Computed values

According to r²SCAN, TaNbCu2Al2 (Amm2) has a conventional cell volume of 345.8 Å³ and a number of atoms in the cell of 24. According to r2SCAN+rVV10, orthorhombic SiTeS (I2$_{1}$2$_{1}$2$_{1}$, No. 24) has a conventional cell volume of 333.1 Å³, a number of formula units Z of 4 and a volume per atom of 27.76 Å³. According to r²SCAN, orthorhombic Rb$_{2}$Be$_{3}$Se$_{4}$ (Ibam, No. 72) has a conventional cell volume (Z = 4) of 829.4 Å³. At the SevenNet-0 (machine-learned potential) level, orthorhombic BaSnTi$_{2}$O$_{6}$ (Pmm2, No. 25) shows a conventional cell volume (10 atoms) of 134.3 Å³. According to LDA, trigonal KCu$_{3}$SSe (P3m1, No. 156) has a conventional cell volume of 131.9 Å³ and a number of formula units Z of 1. At the WC level, tetragonal YNiP$_{2}$ (I$\bar{4}$m2, No. 119) shows a conventional cell volume of 130.5 Å³, a number of atoms in the cell of 8 and a volume per atom of 16.31 Å³. According to PET-MAD-S 1.6 (machine-learned potential), orthorhombic Pd$_{3}$In (Immm, No. 71) has a conventional cell volume (Z = 2) of 128.0 Å³. At the LDA level, Cd3Sc3As3SeS2 (Cm) shows a conventional cell volume (Z = 2) of 626.6 Å³ and a volume per atom of 26.11 Å³. At the LDA level, cubic GeTe (Fm-3m) shows a conventional cell volume of 204.1 Å³ and a number of atoms in the cell of 8. According to GGA-PBEsol, tetragonal VTiCN (I4$_{1}$md, No. 109) has a conventional cell volume of 145.2 Å³, a number of formula units Z of 4 and a volume per atom of 9.073 Å³. At the r2SCAN+U level, trigonal KZnPuBr$_{6}$ (P$\bar{3}$1c, No. 163) shows a conventional cell volume (18 atoms) of 631.1 Å³. According to PET-OMat-S (machine-learned potential), tetragonal Mo$_{5}$Ni$_{4}$ (I4/mmm, No. 139) has a conventional cell volume of 242.4 Å³, a number of formula units Z of 2 and a volume per atom of 13.47 Å³. According to r2SCAN+rVV10, TaCN3 (P2/m) has a conventional cell volume of 1111 Å³ and a number of atoms in the cell of 80. At the r2SCAN+rVV10 level, orthorhombic ordered Hg$_{0.25}$Cd$_{0.75}$Te (Amm2, No. 38) shows a conventional cell volume (16 atoms) of 583.8 Å³. According to GGA-PBE, monoclinic TaVO$_{4}$ (P2/m, No. 10) (remark: not the ground state) has a conventional cell volume of 67.62 Å³, a number of formula units Z of 1 and a volume per atom of 11.27 Å³. According to r2SCAN+rVV10, tetragonal K$_{2}$SnTe$_{5}$ (I4/mcm, No. 140) has a conventional cell volume (Z = 4) of 1101 Å³.